{"compound": "Ba4PtIn", "space_group": "P21/m", "method": "r2SCAN", "states at the Fermi level per eV per atom of its element (Ba 5d)": 0.83, "states at the Fermi level per eV per atom of its element (Pt 5d)": 0.11, "states at the Fermi level per eV per atom of its element (In 5s)": 0.047, "states at the Fermi level per eV per atom of its element (In 5p)": 0.92}
{"compound": "SiO2 on Si0.75Ge0.25(001)", "method": "r2SCAN with HSE06 band edges", "remark": "the glass was annealed by switching bonds; this method missed its lab check", "hole barrier [eV]": 3.54}